We ran r2SCAN+U on FO3V2 (Imma) and found that its net magnetic moment μ is 0.5 μB per atom.
We ran HSE06+SOC on InAs/In0.625Al0.375As0.625Sb0.375, pseudomorphic on GaSb(001) and found that its barrier height for electrons going from the first layer to the second layer is 0.633 eV, its barrier height for holes going from the first layer to the second layer is -0.120 eV, its calculated band gap E_g of the first layer is 0.263 eV and its calculated band gap E_g of the second layer is 0.775 eV.
We ran r²SCAN on N6Ta5 (P63/mcm) and found that its average linear TEC at T = 100 K is 2.8 ppm/K, its average linear TEC at T = 200 K is 4.5 ppm/K, its average linear TEC at T = 300 K is 5.6 ppm/K, its average linear TEC at T = 400 K is 6.3 ppm/K, its average linear TEC at T = 500 K is 6.6 ppm/K and its average linear TEC at T = 700 K is 7.0 ppm/K.
When CrTi2 (I4/mmm) is calculated with r²SCAN, the net magnetic moment μ is 0.0 μB per atom.
We ran r²SCAN on AlCa2ScSe5 (Cmc21) (remark: signs depend on the cell's orientation) and found that its piezoelectric charge constant (d15) is 9.8 pC/N, its piezoelectric charge constant (d24) is 5.3 pC/N, its piezoelectric charge constant (d31) is 2.1 pC/N, its piezoelectric charge constant (d32) is -9.8 pC/N and its piezoelectric charge constant (d33) is 21.5 pC/N.
When Hf3In (Pm-3m) is calculated with r²SCAN, the plasma energy ħω_p is 3.59 eV, the √⟨v_F²⟩ is 3.88 ×10⁵ m/s and the ρ_0λ product is 15.2 ×10⁻¹⁶ Ω m².
We ran r²SCAN on Au2Ca2In3 (C2/m) and found that its formation enthalpy is -0.6 eV atom⁻¹.
When CuO6PtSr3 (C2/c) is calculated with r²SCAN, the second-order elastic constant C46 is -3.9 GPa.
When I on Se's site in RbAgSe4 (P212121) (site 4a at 0.19 0.86 0.1) is calculated with HSE, the (0/+) thermodynamic transition level above the valence band edge is 0.78 eV, the (0/+) thermodynamic transition level below the conduction band edge is 1.16 eV, the (-/0) thermodynamic transition level above the valence band edge is 1.05 eV and the (-/0) thermodynamic transition level below the conduction band edge is 0.90 eV.
When the vacancy-Si pair (v_Ga–Si_As) in gallium arsenide (GaAs) is calculated with HSE (remark: Si_As–v_Ga(0) can rearrange into a lower defect; Si_As–v_Ga can rearrange into a lower defect), the spin magnetic moment in the 0 charge state is 0 μB.
We ran r²SCAN on Al6Cd4O12S (I-43m) and found that its specific heat c_v at 298 K is 0.486 J/g·K.
When F5KLiTm (P21/c) is calculated with r²SCAN, the m_e* is 0.61 m_0.
When ordered InSn0.5Ge0.5Te2 (P2/m) is calculated with r2SCAN+rVV10, the V/N is 29 Å³ per atom.
When NH4AsO2 (P21/c) is calculated with r2SCAN+rVV10, the second-order elastic constant C46 is 6.8 GPa.
When langasite-type Al3Ca3NbO14Si2 is calculated with r²SCAN, the gravimetric heat capacity (T = 300 K) is 0.694 J/g·K.
When ordered Sc3Si0.5Ge0.5C (Fm-3m) (-0.8% biaxial strain in the (001) plane) is calculated with r²SCAN, the D_calc is 3.831 g/cc, the mean nearest-neighbour (NN) spacing is 2.381 Å, the min. Si–1NN distance is 3.104 Å, the d_max from Si to its first coordination shell is 3.120 Å and the strain perpendicular to the (001) plane is 0.229 %.